* B20 nickel monosilicide: PET-MAD-S 1.6 (machine-learned potential) volume of the unit cell (Z = 4) 89.35 Å³
* MgZnSn2O6 (space group Pm): rigid-ion Morse (force field) volume of the unit cell 233.0 Å³, number of atoms in the cell 20, volume per atom 11.65 Å³
* cubic GaNiCoTa (space group F-43m): DFT-LDA volume of the unit cell (Z = 4) 199.2 Å³
* tetragonal ordered Cd$_{0.5}$Zn$_{0.5}$Se (space group I-42d): GGA-PBEsol volume of the unit cell 400.7 Å³, number of atoms in the cell 16, volume per atom 25.04 Å³
* tetragonal Ta$_2$TiZrGe$_2$ (space group I4mm): MACE-MPA-0 (machine-learned potential) volume of the unit cell (12 atoms) 217.2 Å³
* tetragonal Al$_3$Cd$_5$ (space group P4/mmm): GGA-PBEsol volume of the unit cell 156.6 Å³, number of atoms in the cell 8
* trigonal barium disilicide: revPBE volume of the unit cell (Z = 1) 78.95 Å³
* rhombohedral Tl$_4$AsF (space group R-3m): SevenNet-0 (machine-learned potential) volume of the unit cell (hexagonal axes) 518.2 Å³, number of formula units Z 3
* trigonal Al$_2$GaP$_3$ (space group P3m1): GFN1-xTB (tight binding) volume of the unit cell (6 atoms) 130.6 Å³
* K3AuO (space group Pm-3m): DFT-LDA volume of the unit cell (5 atoms) 130.0 Å³, volume per atom 26.01 Å³
* rock-salt ZrN (space group Fm-3m): r²SCAN+SOC volume of the unit cell (8 atoms) 96.59 Å³
* triclinic HAsOBr$_2$ (space group P-1): rev-vdW-DF2 volume of the unit cell 235.1 Å³, number of atoms in the cell 10
* orthorhombic Be$_2$MgTe$_3$ (space group Cmc2$_1$): r²SCANh volume of the unit cell 619.7 Å³, number of atoms in the cell 24
* rhombohedral MgNSe$_3$ (space group R-3): rev-vdW-DF2 volume of the unit cell (hexagonal axes) 607.7 Å³, number of atoms in the cell 30
* orthorhombic Sn$_2$Fe$_9$Si (space group Immm): GGA-PBEsol volume of the unit cell 292.0 Å³, number of formula units Z 2
* Ag3Cu2NiSn2 (space group R3m): r²SCAN volume of the unit cell (hexagonal axes, 24 atoms) 390.7 Å³
* hexagonal NbZrAs$_2$ (space group P-6m2): GGA-PBEsol volume of the unit cell (8 atoms) 150.0 Å³
* Fr2CdSnPo4 (space group C2/c): r²SCAN+rVV10 volume of the unit cell 2925 Å³, number of atoms in the cell 64
* cubic Fe$_4$HfY (space group F-43m): r²SCAN volume of the unit cell (Z = 4) 371.8 Å³
* tetragonal InFrH$_4$ (space group I4$_1$/amd): r²SCAN volume of the unit cell 524.6 Å³, number of formula units Z 4
* monoclinic Al$_6$C$_5$ (space group C2/m): r²SCAN volume of the unit cell (22 atoms) 244.0 Å³
* cubic HgMnCs$_2$F$_6$ (space group Fm-3m): PBEsol+U volume of the unit cell (40 atoms) 753.9 Å³
* cubic AlSb (aluminum antimonide) (space group Pa-3): LAK volume of the unit cell 454.7 Å³, number of formula units Z 8
* tetragonal AgTlTe$_2$ (space group I-4m2): revPBE+D3 volume of the unit cell (Z = 2) 219.4 Å³
* FeV2O4 (space group Fd-3m): rev-vdW-DF2 volume of the unit cell 583.5 Å³, number of atoms in the cell 56
* tetragonal BeS (beryllium sulphide) (space group P4$_2$/mnm): MACE-MPA-0 (machine-learned potential) volume of the unit cell 121.3 Å³, number of atoms in the cell 8, volume per atom 15.16 Å³
* Mg2Sc2Nb (space group I4/mmm): OFR2 volume of the unit cell (Z = 2) 215.1 Å³
* hexagonal AlInTi$_4$C$_2$ (space group P-6m2): GGA-PBEsol volume of the unit cell 113.2 Å³, number of formula units Z 1
* Rb2TeCl2Br4 (space group I4/m): r²SCAN volume of the unit cell 609.6 Å³, number of atoms in the cell 18, volume per atom 33.87 Å³
* BaCaFe₂O₅ (space group P4/m, no. 83): r²SCAN volume of the unit cell (18 atoms) 240.7 Å³
* ZnGa2GeAs4 (space group I-42m): HSE volume of the unit cell 365.6 Å³, number of atoms in the cell 16
* half-Heusler LiInSn (space group F-43m): r²SCAN volume of the unit cell (Z = 4) 304.4 Å³, volume per atom 25.37 Å³